Within DFT (r2SCAN), PtSiP [P2<sub>1</sub>] is found to have a nearest-neighbour bond length d(Si–P) of 2.27 Å and a nearest-neighbour bond length d(Pt–P) of 2.38 Å.
Within DFT (r2SCAN), ZrYSi [P4/nmm] is found to have a bulk modulus of 88 GPa.
GaInS<sub>3</sub> [P6<sub>1</sub>] was studied in DFT (r2SCAN) (remark: signs depend on the cell's orientation), where its electronic part of the linear electro-optic coefficient r<sub>33</sub> equals 1.38 pm/V, its electronic part of the linear electro-optic coefficient r<sub>13</sub> equals -0.54 pm/V, its electronic part of the linear electro-optic coefficient r<sub>51</sub> equals -0.52 pm/V and its electronic part of the linear electro-optic coefficient r<sub>41</sub> equals 0.00 pm/V.
Within DFT (r2SCAN), the (10-11) face of D019 PtCo<sub>3</sub> is found to have a surface energy γ of 2.4 J/m².
Within hybrid DFT (HSE06), NiSr<sub>2</sub>BaO<sub>4</sub> [C2/c] (pressurized to 2.5 GPa) is found to have an a of 11.41 Å, a lattice parameter b of 7.587 Å, a c-axis length of 6.690 Å, a density of 5.634 g cm⁻³, an average nearest-neighbor distance ⟨d<sub>NN</sub>⟩ of 2.198 Å and a shortest center-to-vertex distance in the Sr coordination polyhedron of 2.562 Å.
Within r²SCAN+rVV10, IrAt3 [C2/m] is found to have a mean net atomic charge of Ir from Bader analysis of -0.08 e and a mean net atomic charge of At from Bader analysis of 0.03 e.
GdNaSe<sub>2</sub> [R-3m] was studied in hybrid DFT (HSE06), where its high-frequency dielectric constant ε<sub>∞</sub> equals 5.40, its refractive index equals 2.32, its birefringence δ equals 0.274, its optical reflectivity at photon energies below E<sub>g</sub> equals 0.159 and its electronic polarisability equals 14.6 Å³ per formula unit.
Li<sub>3</sub>NaB<sub>2</sub>F<sub>10</sub> [C2/m] was studied in DFT-PBEsol, where its cell volume per atom equals 11 Å³ per atom.
Within r²SCAN+rVV10, NbSeCl [R3m] is found to have a mean net atomic charge of Nb from Bader analysis of 1.37 e, a mean net atomic charge of Se from Bader analysis of -0.72 e and a mean net atomic charge of Cl from Bader analysis of -0.66 e.
TlLiKI<sub>3</sub> [P2<sub>1</sub>/m] was studied in r²SCAN+rVV10, where its energy above the convex hull equals 40 meV per atom, its cohesive energy equals 2.76 eV per atom, its density equals 4.26 g cm⁻³ and its energy of formation including the spin-orbit interaction equals -1.184 eV per atom.
ML ZrSe<sub>2</sub> contacted by TiS<sub>2</sub> was studied in r²SCAN+rVV10, where its unrelaxed work of separation W<sub>sep</sub> equals 0.254 J/m², its out-of-plane spacing between the 2D layer and the electrode equals 3.29 Å, its work function Φ of the contact equals 6.01 eV and its vacuum level with the sheet relative to that without it equals -0.131 eV.
Within r²SCAN+rVV10, Pd<sub>3</sub>K<sub>2</sub>Se<sub>4</sub> [Fddd] (300 K) is found to have a frequency at which the normalised accumulated lattice thermal conductivity reaches 50% of 39 cm⁻¹ and a frequency at which the normalised accumulated lattice thermal conductivity reaches 90% of 97 cm⁻¹.